Cs3Ag2Br2Cl3 (I4/mmm) by r²SCAN+rVV10 => nearest neighbours (Ag–Cl) 2.50 Å, nearest neighbours (Ag–Br) 2.77 Å, nearest neighbours (Cs–Cl) 3.28 Å
LaScPt$_{2}$Sn$_{2}$ (P$\bar{3}$m1) by r²SCAN => nearest neighbours (Pt–Sn) 2.66 Å, nearest neighbours (Sc–Pt) 3.00 Å, nearest neighbours (La–Sn) 3.41 Å
TiNi$_{3}$Zn$_{2}$ (P$\bar{3}$m1) by r²SCAN => nearest neighbours (Ni–Zn) 2.46 Å, nearest neighbours (Ti–Ni) 2.47 Å
CaScIn$_{2}$ (P4/mmm) by r²SCAN => nearest neighbours (Sc–In) 3.09 Å, nearest neighbours (Ca–In) 3.30 Å
SrGa$_{2}$I$_{6}$ (R3) by r²SCAN+rVV10 => nearest neighbours (Ga–Ga) 2.39 Å, nearest neighbours (Ga–I) 2.61 Å, nearest neighbours (Sr–I) 3.31 Å
LuB$_{2}$C$_{2}$ (P4/mbm) by r²SCAN => nearest neighbours (B–C) 1.51 Å, nearest neighbours (Lu–C) 2.63 Å
KPbTaSe$_{4}$ (P2$_{1}$/m) by r²SCAN+rVV10 => nearest neighbours (Ta–Se) 2.39 Å, nearest neighbours (Pb–Se) 3.04 Å, nearest neighbours (K–Se) 3.29 Å
Li6CuB4O10 (P1) by r²SCAN+U => nearest neighbours (B–O) 1.34 Å, nearest neighbours (Li–O) 1.85 Å, nearest neighbours (Cu–O) 1.89 Å
Fe2B (Fddd) by r²SCAN => nearest neighbours (B–B) 2.09 Å, nearest neighbours (Fe–B) 2.18 Å